Simulation summary

TaW2MoP4 (Amm2) by r2SCAN+SOC → unit cell volume 236.0 Å³, number of atoms in the cell 16, volume per atom 14.75 Å³
In5GaAs3Sb3 (Pmm2) by GGA-PBEsol → conventional cell volume 364.4 Å³, number of atoms in the cell 12, volume per atom 30.37 Å³
Ti3Nb2Sb (P321) by r²SCAN → conventional cell volume 427.9 Å³, number of atoms in the cell 24
ordered Cd0.2Hg0.8Se0.4Te0.6 (R3m) by DFT-LDA → unit cell volume (hexagonal axes, 30 atoms) 942.0 Å³
RbAlF4 (P-62m) by r2SCAN+rVV10 → unit cell volume (18 atoms) 255.6 Å³
CaMgW2O8 (I-4) by SOGGA → unit cell volume 282.0 Å³, number of atoms in the cell 24
bcc Au by SCAN → volume of the conventional unit cell (2 atoms) 34.22 Å³, volume per atom 17.11 Å³
Ag2RhHfO5 (C2/m) by r²SCAN → volume of the conventional unit cell (Z = 4) 548.6 Å³, volume per atom 15.24 Å³
BaBeSi2O6 (P21) by r²SCAN → unit-cell volume (Z = 2) 243.4 Å³
PdCu2O4 (I41/a) by PET-MAD-S 1.6 (machine-learned potential) → cell volume V 288.5 Å³, number of atoms in the cell 28
Si2GeN4 (P21/m) by PET-OMat-S+D3(BJ) (machine-learned potential) → unit cell volume 155.3 Å³, number of atoms in the cell 14
γ-Ge3N4 by TPSS → unit-cell volume 579.1 Å³, number of atoms in the cell 56
Cs2ZrBr5Cl (I4mm) by r²SCAN → cell volume V 650.7 Å³, number of formula units Z 2
KCa7(O2)8 (P1) by r2SCAN0 → volume of the unit cell (Z = 1) 304.6 Å³, volume per atom 12.69 Å³
ScGaO3 (C2/m) by GGA-PBEsol → cell volume V (20 atoms) 235.2 Å³, volume per atom 11.76 Å³
monoclinic CaC2-III by optB88-vdW → unit cell volume 194.2 Å³, number of atoms in the cell 12, volume per atom 16.18 Å³
Pb3CdI8 (P63mc) by HSE06+D3 → unit cell volume (24 atoms) 932.4 Å³
Y2O2BrI (P4mm) by r2SCAN+D3(BJ) → unit-cell volume 131.8 Å³, number of formula units Z 1
Ti3RuPd2 (P4/mmm) by r²SCAN → cell volume (6 atoms) 91.98 Å³
SrYPt2Ga2 (P-3m1) by AM05 → cell volume V (6 atoms) 128.6 Å³
MnInGaAlO6 (Pna21) by r²SCAN → unit cell volume 433.2 Å³, number of formula units Z 4
Ca7ZnV8O16 (C2/m) by r²SCAN → volume of the unit cell 720.6 Å³, number of formula units Z 2, volume per atom 11.26 Å³
Mg2SiO4 (I4/mmm) by TM → unit cell volume (Z = 2) 128.0 Å³
LuFe2B2 (I4/mmm) by PET-OMat-S (machine-learned potential) → cell volume 111.0 Å³, number of atoms in the cell 10
In4S3Te3 (C2/m) by PBE+D3(BJ) → cell volume 540.7 Å³, number of formula units Z 2
Pt3Cu4Al5 (Cmm2) by EAM (force field) (remark: doubtful: it relaxed to a cell whose proportions differ from the given one's by over 8%) → unit-cell volume 348.9 Å³, number of formula units Z 2
GaAs by GGA-PBE → volume of the unit cell (Z = 4) 189.8 Å³
Mg2Pd (Pnma) by GGA-PBE → unit cell volume (Z = 4) 215.9 Å³
LaAg4Si2 (Cmmm) by r²SCAN → volume of the unit cell 267.4 Å³, number of formula units Z 2
TaPdPt (Ama2) by r²SCAN → unit cell volume 191.5 Å³, number of formula units Z 4
CaCuScS3 (P21/m) by HSEsol → conventional cell volume (Z = 2) 227.4 Å³
RuCu6Ni2 (Immm) by r²SCAN → unit cell volume 208.6 Å³, number of formula units Z 2, volume per atom 11.59 Å³